First-principles data

- Cr4Zn (#87): HSE cell volume V (10 atoms) 116.5 Å³, volume per atom 11.65 Å³
- LaMgAg (#189): r²SCAN cell volume V 236.4 Å³, number of atoms in the cell 9
- WNi3GeSi3 (Pm): r²SCAN cell volume V 103.9 Å³, number of formula units Z 1
- MgCdZn4S6 (#160): MACE-MPA-0 (machine-learned potential) cell volume V (hexagonal axes) 779.9 Å³, number of formula units Z 3, volume per atom 21.66 Å³
- Ba3ZrSn2O9 (#164): SevenNet-0+D3(BJ) (machine-learned potential) cell volume V 219.8 Å³, number of formula units Z 1
- HfSi2O6 (C2): GGA-PBE cell volume V 291.0 Å³, number of atoms in the cell 18
- Zr2Re7N14 (#40): r²SCAN cell volume V (92 atoms) 1070 Å³
- Zr4Al7B (#187): r²SCAN cell volume V 206.3 Å³, number of formula units Z 1